GGA-PBEsol predicts that ordered Hf0.5Ti0.5O2 (space group P2_1) has a unit-cell volume (12 atoms) of 124.9 Å³.

r2SCAN+U predicts that Mg4NiO5 (space group R-3m) has a unit-cell volume (hexagonal axes) of 277.8 Å³ and a number of formula units Z of 3.

GGA-PBEsol predicts that CaSnNCl (space group R3m) has a unit-cell volume (hexagonal axes) of 243.2 Å³ and a number of atoms in the cell of 12.

PBE+U predicts that TbGdFe8B2 (space group P6/mmm) has a unit-cell volume of 157.1 Å³ and a number of formula units Z of 1.